Task: estimate the r²SCAN result for monoclinic K<sub>3</sub>SbO<sub>4</sub> (space group No. 13).
Answer: conventional cell volume 259.0 Å³ and number of atoms in the cell 16